DFT results

According to PBEsol+DMFT, tetragonal Ca2FeMoO6 (I4/m) (in the unit cell of Sr2FeMoO6) has a theoretical band gap Eg of 0.00 eV. According to r²SCAN, orthorhombic AgBiPtS3 (P212121) has a mean atomic volume of 21.9 Å3/atom.